{"formula": "AlRu7 intermetallic", "sg": "P2/m, No. 10", "case": "on the lattice of AlCu7", "xc": "BEEF-vdW", "density of states within about 0.2 eV of the Fermi level [states/eV per atom]": 0.978}
{"formula": "CdIr2Sn2 intermetallic", "sg": "P-3m1, No. 164", "case": "+2% biaxial strain in the (0001) plane", "xc": "PBEsol", "density of states within about 0.2 eV of the Fermi level [states/eV per atom]": 0.493, "energy relative to the unstrained cell [meV/atom]": 8.112, "mean in-plane stress, positive in tension [GPa]": 3.383}
{"formula": "V2CrFe intermetallic", "sg": "Fm-3m, No. 225", "xc": "HSE06", "density of states within about 0.2 eV of the Fermi level [states/eV per atom]": 0.222, "mean Fermi velocity [10⁵ m/s]": 4.290}
{"formula": "calcium gold antimonide (CaAuSb)", "sg": "P63mc, No. 186", "case": "+2.4% uniaxial strain along [1-100]", "xc": "GAM", "remark": "doubtful: this method may have relaxed the cell to another structure than the given one", "density of states within about 0.2 eV of the Fermi level [states/eV per atom]": 0.110, "energy relative to the unstrained cell [meV/atom]": 2.588, "uniaxial stress, positive in tension [GPa]": 1.386}
{"formula": "Pd2Co3Pt2Ni intermetallic", "sg": "I-4m2, No. 119", "xc": "PBEsol", "remark": "doubtful: the cells may differ in a second way, such as a distortion that only some of them made, so their differences needn't come from the stated change", "density of states within about 0.2 eV of the Fermi level [states/eV per atom]": 1.175}
{"formula": "L12 Co3Ti", "case": "+2.4% biaxial strain in the (110) plane", "xc": "PBEsol", "density of states within about 0.2 eV of the Fermi level [states/eV per atom]": 1.211, "mean Fermi velocity [10⁵ m/s]": 2.309, "spin polarisation near the Fermi level [%]": -64.69, "largest spin moment on one atom [μB]": 1.097, "energy relative to the unstrained cell [meV/atom]": 14.24, "mean in-plane stress, positive in tension [GPa]": 8.570}
{"formula": "SnZrS2Se2", "sg": "C2/m", "xc": "optB88-vdW", "density of states within about 0.2 eV of the Fermi level [states/eV per atom]": 0.235}
{"formula": "purple gold (Al2Au)", "case": "+2.4% biaxial strain in the (001) plane, other dimensions held", "xc": "r2SCAN-L", "density of states within about 0.2 eV of the Fermi level [states/eV per atom]": 0.317, "mean Fermi velocity [10⁵ m/s]": 10.63, "energy relative to the unstrained cell [meV/atom]": 13.75, "mean in-plane stress, positive in tension [GPa]": 4.946}
{"formula": "Au2Pd3Sn2 intermetallic", "sg": "C2/m, No. 12", "case": "(001) face, 13.1 Å film", "xc": "r2SCAN+SOC", "density of states within about 0.2 eV of the Fermi level [states/eV per atom]": 0.363}
{"formula": "Mo5Pd", "sg": "Cmmm", "case": "on the lattice of Nb5Pd", "xc": "PBEsol", "density of states within about 0.2 eV of the Fermi level [states/eV per atom]": 1.050}
{"formula": "Au4AgIn", "sg": "C2/m", "case": "+1.6% uniaxial strain along [001], other dimensions held", "xc": "SCAN", "density of states within about 0.2 eV of the Fermi level [states/eV per atom]": 0.306}
{"formula": "HgSe2Sn2Te", "sg": "P3m1, No. 156", "xc": "PBEsol", "density of states within about 0.2 eV of the Fermi level [states/eV per atom]": 0.329}
{"formula": "Co3CuAl2 intermetallic", "sg": "P4mm, No. 99", "case": "+1.5% biaxial strain in the (001) plane", "xc": "PBEsol", "density of states within about 0.2 eV of the Fermi level [states/eV per atom]": 0.705, "spin polarisation near the Fermi level [%]": -32.42, "largest spin moment on one atom [μB]": 1.405, "energy relative to the unstrained cell [meV/atom]": 2.429, "mean in-plane stress, positive in tension [GPa]": 2.241}
{"formula": "TiFeGa intermetallic", "sg": "I4mm, No. 107", "case": "on the lattice of VFeGa", "xc": "HSE06", "density of states within about 0.2 eV of the Fermi level [states/eV per atom]": 0.494, "mean Fermi velocity [10⁵ m/s]": 3.721, "shear modulus (Hill average) [GPa]": 98.88, "Young's modulus (Hill average) [GPa]": 261.7, "elastic constant C11 [GPa]": 414.2, "elastic constant C12 [GPa]": 148.7}
{"formula": "CaMgGa3 intermetallic", "sg": "I-4m2, No. 119", "xc": "HSE06", "density of states within about 0.2 eV of the Fermi level [states/eV per atom]": 0.199, "shear modulus (Hill average) [GPa]": 41.31, "Young's modulus (Hill average) [GPa]": 98.40, "elastic constant C11 [GPa]": 99.52, "elastic constant C12 [GPa]": 30.72, "elastic constant C13 [GPa]": 21.78}
{"formula": "ScZrSi2Bi2", "sg": "P4mm", "xc": "WC", "density of states within about 0.2 eV of the Fermi level [states/eV per atom]": 0.473}